DFT results

Calculations on tetragonal YPt₅Sb (P4/mmm) with PBEsol with spin–orbit coupling yield a resistivity at 300 K (a) of 25 μΩ cm and a resistivity at 300 K (c) of 16 μΩ cm. With r2SCAN meta-GGA, we obtain for monoclinic CuMnS₄ (P2₁/c) an elastic constant (C46) of 0.3 GPa. With EV93, we obtain for orthorhombic Nb₃Co₃Pt₂ (Pmm2) (on the lattice of Mo3Co3Pt2) a computed band gap of 0.00 eV. With r2SCAN meta-GGA, we obtain for trigonal MgYNi₂Bi₂ (P3̄m1) a density of states within about 0.2 eV of the Fermi level of 0.433 states/eV per atom. Calculations on WMo3Te2S6 (P-6m2) with r2SCAN+rVV10 yield a states at the Fermi level per eV per atom of its element (W 5d) of 0.00, a states at the Fermi level per eV per atom of its element (Mo 4d) of 0.11, a states at the Fermi level per eV per atom of its element (Te 5s) of 0.00, a states at the Fermi level per eV per atom of its element (Te 5p) of 0.18 and a states at the Fermi level per eV per atom of its element (S 3p) of 0.007. Calculations on Fe3Co (P2/m) with PET-OMat-S (machine-learned potential) yield a volume of 11.5 Å³ per atom. With MACE-MPA-0 (machine-learned potential), we obtain for orthorhombic BaLaIr₂Ge₆ (Amm2) a bulk modulus of 93 GPa. With r2SCAN+rVV10 and r2SCAN, we obtain for tetragonal Ba₅OS₄ (I4) a strongest Raman line of 65 cm-1, a strongest Raman line percent of area of 24, a strongest Raman line efficiency of 45 ×10⁻⁹ per cm per sr, a total Raman efficiency of 190 ×10⁻⁹ per cm per sr and a mean electronic permittivity of 4.37. With r2SCAN+U, we obtain for rhombohedral BiFe(BO₃)₂ (R3̄) a nearest neighbours (B–O) of 1.38 Å, a nearest neighbours (Fe–O) of 2.03 Å and a nearest neighbours (Bi–O) of 2.39 Å. Calculations on an O monovacancy (VO) in orthorhombic Li₄Ca(BO₃)₂ (Pnnm) (site 4g at 0.07 0.65 0) with HSE06 hybrid DFT (remark: further charges may be stable) yield a transition level above valence band (+2/+1) of 3.14 eV, a transition level below conduction band (+2/+1) of 3.54 eV, a transition level above valence band (+1/0) of 3.34 eV and a transition level below conduction band (+1/0) of 3.34 eV. Calculations on monoclinic MnTe₅ (P2/m) with PBEsol+DMFT yield a largest lasting moment of a d shell in the paramagnet of 3.812 μB and a largest instantaneous moment of a d shell of 3.910 μB. With r2SCAN meta-GGA, we obtain for rhombohedral Zr₃Ti₂Mn₃ (R3m) a density of 6.09 g/cm³, an energy above competing phases of 46 meV/atom, a cohesive energy of 4.57 eV/atom and a states at Fermi level of 0.93 per eV per atom.